Calculated properties

At the r2SCAN level, NiNb48Si15 (P1) shows a unit-cell volume of 1087 Å³ and a number of atoms in the cell of 64. At the PBE level, InCdMg6 (P4/mmm) shows a unit-cell volume (8 atoms) of 180.0 Å³ and a volume per atom of 22.50 Å³. According to r2SCAN, Ba6Al2O8(O2) (I4/m) has a unit-cell volume of 631.4 Å³, a number of formula units Z of 2 and a volume per atom of 17.54 Å³. At the rev-vdW-DF2 level, ZrSn3S4Se4 (P2/m) shows a unit-cell volume of 294.6 Å³ and a number of atoms in the cell of 12. According to revPBE, hexagonal close-packed Rh has a unit-cell volume of 28.57 Å³ and a number of atoms in the cell of 2. According to r2SCAN, V3GaO9 (C2/c) has a unit-cell volume of 779.5 Å³ and a number of formula units Z of 4. At the LDA level, Ge7C (P-43m) shows a unit-cell volume of 150.8 Å³ and a number of atoms in the cell of 8. According to r2SCAN, Zn4MoHf (F-43m) has a unit-cell volume (Z = 4) of 353.5 Å³. According to HSE06, Fe2RuCuSr2Si4 (C222) (remark: doubtful) has a unit-cell volume (Z = 2) of 358.4 Å³ and a volume per atom of 17.92 Å³. According to Stillinger-Weber (force field), wurtzite ZnSe has a unit-cell volume of 91.07 Å³ and a number of atoms in the cell of 4. According to LDA, ZnKSb (F-43m) has a unit-cell volume (Z = 4) of 310.2 Å³ and a volume per atom of 25.85 Å³. At the r2SCAN+rVV10 level, GeV3OS4 (C2/m) shows a unit-cell volume (Z = 8) of 1148 Å³. According to r2SCAN+rVV10, Zr2SrRaO6 (P4/mmm) has a unit-cell volume (Z = 1) of 146.5 Å³ and a volume per atom of 14.65 Å³. According to LDA, In4As3P (P-43m) has a unit-cell volume of 215.7 Å³ and a number of atoms in the cell of 8. At the r2SCAN level, BiAgBaSe3 (P2_1/m) shows a unit-cell volume (Z = 2) of 351.4 Å³ and a volume per atom of 29.28 Å³. At the r2SCAN+rVV10 level, Sb8Se3S9 (P-1) shows a unit-cell volume of 1015 Å³ and a number of formula units Z of 2. According to HSE06, Mn2MgAs2 (P-3m1) has a unit-cell volume of 100.9 Å³ and a number of atoms in the cell of 5. At the MACE-MPA-0 (machine-learned potential) level, ZnIr2Hf2 (P4/mbm) shows a unit-cell volume (Z = 2) of 179.5 Å³. At the r2SCAN level, In2CuSc (I4/mmm) shows a unit-cell volume of 310.2 Å³ and a number of atoms in the cell of 16. According to r2SCAN+U, VCo16Ca3O32 (P1) has a unit-cell volume of 577.7 Å³, a number of atoms in the cell of 52 and a volume per atom of 11.11 Å³. According to PBEsol, Ir3ThB2 (P6/mmm) has a unit-cell volume of 82.08 Å³, a number of atoms in the cell of 6 and a volume per atom of 13.68 Å³. According to PBEsol+U, TiSrO3 (R3m) (remark: doubtful: this method may have relaxed the cell to another structure than the given one) has a unit-cell volume (hexagonal axes) of 180.0 Å³, a number of atoms in the cell of 15 and a volume per atom of 12.00 Å³. At the r2SCAN level, NiMn2N2 (I4/mmm) shows a unit-cell volume (10 atoms) of 97.40 Å³. At the r2SCAN level, BePd2 (I4/mmm) shows a unit-cell volume (Z = 2) of 74.22 Å³.